Calculated properties

r2SCAN gives HO2Rh (space group Pmn21, orthorhombic) (calculated at 300 K) a size of cubic forces relative to harmonic forces in per cent for classical thermal motion of 14, a percent 4-phonon contribution to τ⁻¹ of heat-carrying phonons of 7 and a percentage of lattice thermal conductivity from wave-like tunnelling of 0.00.